r2SCAN+rVV10 predicts that Cs8VAs14O3F(10-1) in P1 (remark: perhaps lowered by a distortion) has a surface energy of 0.2 J m-2.
r2SCAN+rVV10 predicts that Ba4PbS5 in I4 has an average electron effective mass of 0.49 mₑ.
DFT-HSE06 predicts that ordered MnAlSi0.5Ge0.5 in Imma has a computed band-gap energy of 0.0 eV.
DFT-r2SCAN predicts that Sn substituting for Fe in Co2FeAl in Fm-3m (1 in 8) has a substitution energy E_sub of 1.5 eV.
r2SCAN with spin–orbit coupling gives electrons in SrSiP2 in I-42d a maximum PF/τ at 300 K of 28 ×10¹⁰ W/(m K² s), a maximum PF/τ at 600 K of 53 ×10¹⁰ W/(m K² s) and a maximum PF/τ at 900 K of 62 ×10¹⁰ W/(m K² s).
r2SCAN+rVV10 shifted to the HSE06 gap gives TlNpH2Cl8 in P-1 a refractive index at 589 nm in a direction 44° from the b axis of 1.90, a principal refractive index at 589 nm (39° from a) of 1.94 and a refractive index n for 589 nm light polarised at 29° to the c axis of 2.02.
MACE-MPA-0 (machine-learned potential) gives intermetallic ScPdGa(11-20) in P-6m2 (t_film = 6.5 Å) a surface energy of 1.3 J m-2.
SevenNet-0 (machine-learned potential) gives BeHgGeSe4 in I-4 a frequency of the lowest Γ-point optical mode (negative values denote imaginary frequencies) of 48.56 1/cm.
DFT-HSE06 predicts that the (110) surface of GdRhSi in Pnma (3.7 Å film) (remark: doubtful: it includes the strain energy of another functional's geometry) has a surface energy of 1.7 J m-2.
DFT-r2SCAN predicts that diffusion of gallium-site silicon via gallium vacancies in β-gallia (-2 charge state) (remark: r2SCAN's barrier changed by +0.40 eV from the smaller supercell to the larger, so it may not be converged in the cell's size) has a migration energy in the (1 0 0) plane of 3.12 eV, an energy of the highest-lying transition state in which the impurity atom moves of 3.12 eV and an upper bound to the energy barrier for migration in three dimensions of 3.33 eV.
r2SCAN with spin–orbit coupling gives p-type transport in CaMgO2 (calcium magnesium oxide) in Pnma a thermopower at 600 K for a doping level of 1e+18 cm⁻³ of 761 μV/K, a thermopower at 600 K for a doping level of 1e+19 cm⁻³ of 563 μV/K, a thermopower at 600 K for a doping level of 1e+20 cm⁻³ of 366 μV/K and a thermopower at 600 K for a doping level of 1e+21 cm⁻³ of 176 μV/K.
r2SCAN shifted to the HSE06 gap gives RbCu2(SO4)2(OH)·H2O in Cm a refractive index n for 589 nm light polarised at 24° to the c axis of 1.62, a refractive index nb at 589 nm of 1.67 and a principal refractive index at 589 nm (51° from a) of 1.75.
r2SCAN+rVV10 gives magnesium titanate (01-12) [R-3] with a zinc aluminate (111) [Fd-3m] overlayer a d_min (film–substrate) of 1.80 Å.
HISS+SOC predicts that Mo4W5 in P-3m1 (+1.5% shear strain between [1-100] and [0001]) has a computed band-gap energy of 0.0 eV.
DFT-HSE06 gives ordered Sn0.125Ge0.125Si0.75 in Amm2 (remark: doubtful: it includes the strain energy of another functional's geometry) a formation energy from the elements of 0.1 eV per atom.
r2SCAN with HSE06 band edges gives a fluorine interstitial (F_i) in rhombohedral gallium trifluoride (at the defect's most favorable μ limit) a defect formation enthalpy with the Fermi energy at midgap of 2.62 eV.